crystal  symmetry  functional  remark  D(E) averaged from about 0.4 eV below to about 0.4 eV above E_F [states/eV per atom]
Zn2Ta  P63/mmc  BLYP  doubtful: the average over energy may be far from the value at the Fermi level itself, and can even change the other way  0.633